Simulation summary

## monoclinic Bi5S7 (bismuth sulfide) (C2/m)
r2SCAN meta-GGA results
unit-cell volume (Z = 2): 634.1 Å³

## orthorhombic PbTiS4 (lead titanium sulfide) (Cmmm)
DFT (PBEsol) results
cell volume: 269.4 Å³
number of atoms in the cell: 12

## CrGa4 (Im-3m)
r2SCAN meta-GGA results
cell volume V (Z = 2): 175.7 Å³

## tetragonal tungsten oxytetrachloride (I4)
HSE06 hybrid DFT results
cell volume V: 358.2 Å³
number of atoms in the cell: 12

## orthorhombic Sr2Os4GeP3 (Amm2)
CHGNet 0.3.0 (machine-learned potential) results
volume of the unit cell (20 atoms): 388.7 Å³
volume per atom: 19.43 Å³

## 1T-tantalum ditelluride (P-3m1)
rVV10 results
unit cell volume (Z = 1): 84.48 Å³

## ilmenite CdSnO3 (R-3)
DFT (PBEsol) results
unit cell volume (hexagonal axes, Z = 6): 389.3 Å³

## orthorhombic ZrNbTi2O8 (zirconium niobium titanium oxide) (C222)
DFT (PBE) results
unit cell volume: 308.9 Å³
number of atoms in the cell: 24
volume per atom: 12.87 Å³

## monoclinic ordered In0.25Al0.75As (P2/m)
PET-OMAD-S (machine-learned potential) results
unit cell volume (8 atoms): 155.2 Å³
volume per atom: 19.40 Å³

## layered perovskite distrontium ruthenate (I4/mmm)
r2SCAN meta-GGA results
unit cell volume: 192.1 Å³
number of formula units Z: 2

## trigonal cesium hexafluorohafnate (P-3m1)
revPBE results
unit cell volume (9 atoms): 210.8 Å³
volume per atom: 23.42 Å³

## trigonal ordered Cd0.5Zn0.5Se0.5Te0.5 (P3m1)
PET-OMat-S (machine-learned potential) results
volume of the unit cell: 357.3 Å³
number of atoms in the cell: 12
volume per atom: 29.77 Å³

## trigonal La-Pb-Ga compound La3Pb2Ga (P-3m1)
mBEEF results
unit cell volume (Z = 1): 183.1 Å³

## rhombohedral Nb-Mo compound NbMo6 (R-3m)
HSE12s results
volume of the conventional unit cell (hexagonal axes): 328.4 Å³
number of formula units Z: 3

## orthorhombic SZO (Pmc2_1)
BLYP results
unit-cell volume: 147.4 Å³
number of atoms in the cell: 10

## tetragonal Hf-V compound Hf4V5 (I4/mmm)
DFT (PBEsol) results
volume of the unit cell (18 atoms): 298.9 Å³

## monoclinic ordered ZnS0.5Se0.5 (Cm)
PET-OMat-S+D3(BJ) (machine-learned potential) results
unit cell volume (24 atoms): 503.9 Å³

## monoclinic Rb2BaHgF6 (rubidium barium mercury fluoride) (P2_1/c)
r2SCAN meta-GGA results
cell volume: 410.2 Å³
number of formula units Z: 2

## tetragonal RbGaCuN2 (rubidium gallium copper nitride) (P-4m2)
DFT-LDA results
unit cell volume (5 atoms): 82.40 Å³

## monoclinic ThV2O6 (thorium vanadium oxide) (C2/m)
r2SCAN meta-GGA results
cell volume: 439.2 Å³
number of atoms in the cell: 36
volume per atom: 12.20 Å³

## monoclinic Mg-Pd-Sn compound MgPd3Sn (C2/c)
r2SCAN meta-GGA results
unit cell volume: 325.8 Å³
number of formula units Z: 4

## tetragonal Co-Pd-Fe compound Co2PdFe9 (P4/mmm)
r2SCAN meta-GGA results
volume of the unit cell (Z = 1): 143.1 Å³

## tetragonal ZrSiO (P4/nmm)
DFT (PBEsol) results
unit cell volume: 78.10 Å³
number of atoms in the cell: 6

## tetragonal Ag-Zn-In compound Ag2ZnIn7 (I4/mmm)
r2SCAN meta-GGA results
unit cell volume: 949.6 Å³
number of formula units Z: 4